## Ba2Zn2O2SeTe (P3m1, #156)
DFT (PBEsol) results
lowest zone-centre optic mode frequency (negative when imaginary): 41.93 1/cm

## Sr3ScCrO6 (R-3c, #167)
r2SCAN+U results
percentage lattice strain Δa/a at 1% volume dilatation: 0.36
axial strain εc (%) at a volume strain of 1%: 0.27

## RaMgBiH (P3m1, #156)
r2SCAN+rVV10 results
energy above the convex hull: 0.0 meV/atom
E_coh: 2.85 eV per atom
theoretical density: 6.83 g cm⁻³
formation energy per atom including spin-orbit coupling: -0.744 eV per atom

## Ba2CaPd4Sb3 (P-4m2, #115)
r2SCAN+rVV10 results
V/N: 25 A^3/atom

## WSi2O6 (C2/c, #15)
r2SCAN+U results
remark: elastically unstable
elastic tensor component C44: 10.0 GPa
elastic tensor component C55: 58.9 GPa
elastic tensor component C66: 41.0 GPa
elastic tensor component C15: -0.3 GPa
elastic tensor component C25: -14.8 GPa
elastic tensor component C35: -9.9 GPa

## CaV4O9 (P4/n, #85)
r2SCAN+U results
elastic tensor component C16: -24.7 GPa

## CaLa3Mn4O12 (Pm)
hybrid DFT (HSE06) results
computed band gap: 0.0 eV

## V2GaC MAX phase, V 2p XPS peak, reference: vanadium, in space group 229
DFT (r2SCAN) results
EB referred to the Fermi level: 512.97 eV
core-level binding energy shift: 0.87 eV
initial-state contribution to the binding energy shift: 0.87 eV
relaxation contribution to the binding energy shift: -0.01 eV

## YIr2Ga3 (Cmcm, #63)
DFT (r2SCAN) results
unscreened Drude plasma energy: 4.53 eV
lowest principal unscreened plasma frequency: 3.97 eV
lowest plasmon energy ħω_pl: 15.19 eV
−ε1/ε2 at 633 nm: 0.16
αs (opaque sample): 44 %
VLT (10 nm film): 31 %

## BaLa3(BO3)4 (R32, #155)
DFT (r2SCAN) results
remark: has imaginary modes; may be too low, without LO-TO splitting
maximum phonon frequency: 1276 1/cm

## LaSc2Ni9 (P6_3/mmc, #194)
DFT (r2SCAN) results
number of electrons in occupied 3d states per Ni atom: 8.9
EF-referenced center of mass of the occupied Ni 3d partial DOS: -1.93 eV

## Cu2HgSiS4 (I-42m), electrons
r2SCAN+SOC results
remark: The undoped crystal's own electrons and holes change the coefficient by 10 μV/K or more up to 10¹⁸ per cm³ at 900 K, and the second set's often at heavier doping and lower temperature too. Those values hang on the gap, and on giving electrons and holes the same relaxation time. r2SCAN usually makes a gap too narrow. HSE06 gives these bands a gap of 1.56 eV
peak τ-scaled power factor σS²/τ at room temperature under the constraint abs(S) ≥ 100 μV K⁻¹: 1.7 ×10¹⁰ W/(m K² s)
peak τ-scaled power factor σS²/τ at 600 K under the constraint abs(S) ≥ 100 μV K⁻¹: 7.3 ×10¹⁰ W/(m K² s)

## glassy Sn0.29In0.28Al0.25Ga0.18O1.645
r2SCAN+rVV10 results
remark: a learned potential made the glass
mean Born effective charge (BEC) on aluminum atoms: 2.86 e
mean Born effective charge (BEC) on gallium atoms: 2.99 e
mean Born effective charge (BEC) on indium atoms: 3.27 e
mean Born effective charge (BEC) on oxygen atoms: -2.01 e
mean Born effective charge (BEC) on tin atoms: 3.95 e

## (10-11)-oriented CaVO3 surface (R-3c, #167), terminated by half a plane of CaO, with O beneath
DFT (r2SCAN) results
average surface stress (fxx + fyy)/2 (positive in tension): -0.9 N/m

## KNiTiS3 (P2_1/m, #11)
DFT (r2SCAN) results
electron effective mass m*: 3.40 m_e

## PtNi6Sn (P-6m2, #187)
PBEsol+DMFT results
largest long-lived d-shell local moment in the paramagnetic state: 0.238 Bohr magnetons
max. instantaneous d moment: 1.021 Bohr magnetons